DFT results

mercury gallium selenide (HgGa2Se2) (#166)
functional: r2SCAN+rVV10
volume of the conventional unit cell (hexagonal axes, 15 atoms): 396.6 Å³

ilmenite-type AsLiO3 (#148)
functional: r2SCAN+rVV10
unit cell volume (hexagonal axes): 280.5 Å³
number of atoms in the cell: 30

CNNbZr (#160)
functional: MACE-MPA-0 (machine-learned potential)
volume of the unit cell (hexagonal axes): 141.8 Å³
number of atoms in the cell: 12
volume per atom: 11.82 Å³

Mg2STe (#156)
functional: MACE-MPA-0+D3(BJ) (machine-learned potential)
unit cell volume: 109.9 Å³
number of formula units Z: 1

YCu2Sn intermetallic (#225)
functional: HSE06
cell volume V: 290.0 Å³
number of formula units Z: 4

rubidium potassium scandium fluoride (RbKScF5) (#47)
functional: PET-MAD-S 1.6 (machine-learned potential)
unit cell volume (8 atoms): 153.8 Å³

MgIrSn intermetallic (#129)
functional: r2SCAN
unit-cell volume: 117.2 Å³
number of formula units Z: 2

IrZnIn2 intermetallic (#136)
functional: r2SCAN
cell volume (16 atoms): 335.5 Å³

tantalum niobium carbide (TaNbC2) (#187)
functional: PET-OMat-S (machine-learned potential)
unit cell volume: 46.73 Å³
number of formula units Z: 1
volume per atom: 11.68 Å³

zirconium rhodium germanide (ZrRhGe) (#62)
functional: r2SCAN+rVV10
cell volume (12 atoms): 198.8 Å³

LaSSeY (#8)
functional: BEEF-vdW
unit cell volume: 199.8 Å³
number of atoms in the cell: 8

calcium manganese selenide (CaMnSe2) (#115)
functional: r2SCAN
cell volume (4 atoms): 118.8 Å³

Ga3NO3 (#176)
functional: GFN1-xTB (tight binding)
volume of the unit cell: 196.7 Å³
number of formula units Z: 2
volume per atom: 14.05 Å³

Sb2AlP3 (P-3m1)
functional: PET-OMat-S (machine-learned potential)
unit cell volume: 121.9 Å³
number of formula units Z: 1

CaCuS2 (P4/mmm)
functional: PBEsol
volume of the conventional unit cell: 77.01 Å³
number of atoms in the cell: 4

Co4GeSi3 (#146)
functional: PBEsol
cell volume (hexagonal axes): 261.0 Å³
number of formula units Z: 3

Ba2PtAuAl4 intermetallic (#38)
functional: r2SCAN
unit cell volume: 399.2 Å³
number of atoms in the cell: 16

alpha-PbO (P4/nmm)
functional: rVV10
unit cell volume (4 atoms): 82.28 Å³

potassium sodium lithium sulfide (KNaLi12S7) (#174)
functional: r2SCAN+rVV10
cell volume (21 atoms): 327.0 Å³

AsBaBiO6 (#149)
functional: BEEF-vdW
unit cell volume (Z = 1): 146.0 Å³

CaCu5 intermetallic (#191)
functional: LDA
volume of the unit cell: 82.89 Å³
number of formula units Z: 1

sodium protactinium fluoride (Na3PaF7) (#8)
functional: r2SCAN
unit-cell volume (22 atoms): 335.5 Å³
volume per atom: 15.25 Å³

Co2PSi (#12)
functional: r2SCAN
conventional cell volume: 185.1 Å³
number of formula units Z: 4

barium calcium zirconium oxide (BaCa5ZrO8) (#71)
functional: PBEsol
cell volume (30 atoms): 460.5 Å³

L12 Fe3Ga (#221)
functional: revPBE
unit cell volume: 50.39 Å³
number of atoms in the cell: 4

chromium boride (Cr3B4) (#71)
functional: LAK
volume of the unit cell (Z = 2): 119.1 Å³
volume per atom: 8.510 Å³

Mo3NbSSe7 (#156)
functional: PBE+D3(BJ)
unit cell volume (Z = 1): 235.8 Å³
volume per atom: 19.65 Å³

1T-Se2Ti
functional: vdW-DF3-opt2
unit cell volume (3 atoms): 64.10 Å³

HfN2SiZr3 (#5)
functional: PBEsol
cell volume V (Z = 2): 223.6 Å³

O6SbSr2V (#38)
functional: PBEsol
unit cell volume (20 atoms): 306.5 Å³

brucite H2MgO2 (#164)
functional: r2SCAN+rVV10
unit-cell volume: 39.25 Å³
number of formula units Z: 1

Cs3HBr2 (P-6m2)
functional: PET-OMat-S (machine-learned potential)
cell volume: 272.3 Å³
number of formula units Z: 1